DFT results

| formula | symmetry | method | result | lab value |
|---|---|---|---|---|
| tetragonal BaRhSbF | P4/nmm | r²SCAN | density 6.88 g/cm³; cohesive energy 4.81 eV/atom; states at Fermi level 0.354 per eV per atom | - |
| monoclinic Li₄AuAs₂ | C2/m | r²SCAN | density 5.45 g/cm³; energy above competing phases 90 meV/atom; cohesive energy 2.80 eV/atom; states at Fermi level 0.38 per eV per atom | - |
| TaRu | P4/mmm | r²SCAN | density 14.89 g/cm³; energy above competing phases 76 meV/atom; cohesive energy 7.48 eV/atom; states at Fermi level 0.92 per eV per atom | density 14.83 g/cm³ (L1_0) |
| hexagonal Sc₃Ni₃As₂P | P-62m | GGA-PBE | density 6.06 g/cm³; energy above competing phases 44 meV/atom; cohesive energy 5.05 eV/atom; states at Fermi level 0.37 per eV per atom | - |
| rhombohedral Re₃GeAs₆ | R-3m | r²SCAN | density 10.67 g/cm³; energy above competing phases -37 meV/atom; cohesive energy 4.51 eV/atom | - |
| MgPb | R-3m | r²SCAN | density 7.39 g/cm³; energy above competing phases 48 meV/atom; cohesive energy 2.35 eV/atom; states at Fermi level 0.27 per eV per atom | - |
| Cs2Zn3SiP4 | C222 | r²SCAN | density 4.27 g/cm³; energy above competing phases -4 meV/atom; cohesive energy 2.89 eV/atom | - |
| elpasolite K₂LiAlH₆ | - | r2SCAN+rVV10 | density 1.69 g/cm³; energy above competing phases -23 meV/atom; cohesive energy 2.50 eV/atom | K2LiAlH6 (R-3m): density 1.571 g/cm³ |
| Ca3SnTe4 | I4/mmm | r2SCAN+rVV10 | density 4.85 g/cm³; energy above competing phases 13 meV/atom; cohesive energy 4.02 eV/atom | - |
| tetragonal TiNbIn | I4mm | r2SCAN+rVV10 | density 7.57 g/cm³; cohesive energy 4.88 eV/atom; states at Fermi level 0.754 per eV per atom | - |
| YScS3 | Cmcm | GGA-PBEsol | density 3.83 g/cm³ | YScS3 (orthorhombic, Pna21): density 3.63 g/cm³ (single crystal, X-ray density) |
| rhombohedral Ca₂MgN | R-3m | LDA | density 2.20 g/cm³; states at Fermi level 0.34 per eV per atom | - |
| tetragonal CaPt₂Ga₇ | I4/mmm | r²SCAN | density 8.35 g/cm³; energy above competing phases 57 meV/atom; cohesive energy 3.87 eV/atom; states at Fermi level 0.29 per eV per atom | - |
| Mn3FeS4 | I-42m | r²SCAN | density 3.50 g/cm³; energy above competing phases 21 meV/atom; cohesive energy 4.23 eV/atom | - |
| tetragonal LaDyMg₂ | P4/mmm | r²SCAN | density 4.98 g/cm³; states at Fermi level 1.09 per eV per atom | - |
| hexagonal CsCrBr₃ | P6₃/mmc | r2SCAN+rVV10 | density 4.68 g/cm³; energy above competing phases -12 meV/atom; cohesive energy 3.27 eV/atom; states at Fermi level 0.11 per eV per atom | - |
| hexagonal Pt₂SnSb | P-6m2 | r²SCAN | density 12.74 g/cm³; energy above competing phases -1 meV/atom; cohesive energy 4.82 eV/atom; states at Fermi level 0.36 per eV per atom | - |
| anti-PbO-type CoSe | - | r²SCAN | density 5.92 g/cm³; energy above competing phases 94 meV/atom; cohesive energy 3.84 eV/atom; states at Fermi level 0.78 per eV per atom | CoSe (P63/mmc): cohesive energy 721 kJ/mol (heats of formation); CoSe (phase not stated): density 7.65 g/cm³ (hexagonal) |
| tetragonal NaAu₄Zn₄ | P4/mbm | r²SCAN | density 10.60 g/cm³; energy above competing phases 10 meV/atom; cohesive energy 2.57 eV/atom; states at Fermi level 0.26 per eV per atom | - |
| cubic EuPtH₃ | Pm-3m | r²SCAN | density 10.65 g/cm³; cohesive energy 3.61 eV/atom; states at Fermi level 0.17 per eV per atom | - |
| tetragonal Eu₄Ti₃O₁₀ | I4/mmm | r²SCAN | density 7.15 g/cm³; energy above competing phases 5 meV/atom; cohesive energy 6.43 eV/atom; states at Fermi level 0.40 per eV per atom | - |
| tetragonal CaSO₄ | I4₁/a | r²SCAN | density 3.31 g/cm³; energy above competing phases 51 meV/atom; cohesive energy 5.07 eV/atom | CaSO4 (Cmcm): density 2.96 g/cm³ (anhydrous), cohesive energy 2887.8 kJ/mol (298.15 K, enthalpy of atomisation at 298 K) |
| rhombohedral Sr₂CuO₂Br | R-3m | r2SCAN+rVV10 | density 4.43 g/cm³; cohesive energy 4.83 eV/atom | - |
| SrCoMnThO6 | P-1 | r²SCAN | density 7.55 g/cm³; energy above competing phases 48 meV/atom; cohesive energy 6.04 eV/atom | - |